Computed values

triclinic Mg3S2O11Te [No. 1] by DFT-r2SCAN => cell volume 254.7 Å³, number of atoms in the cell 17, volume per atom 14.98 Å³
orthorhombic InMn2B2 [No. 65] by SevenNet-l3i5 (machine-learned potential) => cell volume (Z = 2) 107.3 Å³, volume per atom 10.73 Å³
rhombohedral NaClF2 [No. 166] by DFT-r2SCAN => cell volume (hexagonal axes) 201.2 Å³, number of atoms in the cell 12
trigonal Ce2S2Te [No. 164] by PET-OMat-S (machine-learned potential) => cell volume 148.2 Å³, number of atoms in the cell 5
orthorhombic In8Co2CaSr [No. 25] by PET-OMat-S (machine-learned potential) => cell volume 281.4 Å³, number of formula units Z 1
triclinic AlAuIn2Sb2P2 [No. 1] by DFT-PBEsol => cell volume (8 atoms) 205.6 Å³, volume per atom 25.70 Å³
monoclinic ordered Hf0.5Ti0.5O2 [No. 7] by DFT-r2SCAN => cell volume (12 atoms) 129.1 Å³, volume per atom 10.76 Å³
IrRh2CoAl4 [R-3m] by MACE-MPA-0 (machine-learned potential) => cell volume (hexagonal axes) 316.5 Å³, number of formula units Z 3